First-principles data

Dy2RuSi2 (C2/m) was studied in r2SCAN, where its unit cell volume (Z = 4) equals 391.8 Å³.

InGa3Se4 (Pm) was studied in PET-OMat-S+D3(BJ) (machine-learned potential), where its unit cell volume (8 atoms) equals 205.0 Å³ and its volume per atom equals 25.63 Å³.

CdGeBi2 (I-42d) was studied in r2SCAN, where its volume of the unit cell equals 557.4 Å³, its number of formula units Z equals 4 and its volume per atom equals 34.84 Å³.

PbZnO2 (P3121) was studied in r2SCAN, where its unit cell volume equals 192.5 Å³ and its number of formula units Z equals 3.

Cs2TeI6 (Fm-3m) was studied in r²SCAN+rVV10, where its unit-cell volume (36 atoms) equals 1595 Å³.

Within r2SCAN, UCu5 (F-43m) is found to have a volume of the conventional unit cell (Z = 4) of 345.6 Å³.

Within PBEsol, W4Mo4CoNi (P1) is found to have a volume of the unit cell (10 atoms) of 146.7 Å³ and a volume per atom of 14.67 Å³.

Within SCAN, ScInTe2 (P-3m1) is found to have a unit cell volume of 125.9 Å³ and a number of formula units Z of 1.

GaAlPSb (P3m1) was studied in PBE, where its cell volume V equals 100.6 Å³ and its number of atoms in the cell equals 4.

AgInTe2 (I-42d) was studied in PBEsol, where its volume of the conventional unit cell equals 528.1 Å³ and its number of formula units Z equals 4.

Ca11La3Sm2O14 (P4mm) was studied in r²SCAN0, where its unit cell volume equals 469.8 Å³ and its number of formula units Z equals 1.

Within PBEsol, CaPt2GaSn (P4/nmm) is found to have a unit cell volume of 201.1 Å³ and a number of formula units Z of 2.

NbTiSi4 (C2/m) was studied in PBE, where its cell volume (Z = 4) equals 355.2 Å³.

InN (F-43m) was studied in PBEsol, where its unit cell volume equals 123.4 Å³, its number of atoms in the cell equals 8 and its volume per atom equals 15.42 Å³.

Within SevenNet-l3i5 (machine-learned potential), MgHgS2 (P-4m2) is found to have a cell volume of 100.2 Å³ and a number of formula units Z of 1.

Sr2CaSnH2 (Cmcm) was studied in r²SCAN+rVV10, where its volume of the conventional unit cell (24 atoms) equals 601.4 Å³.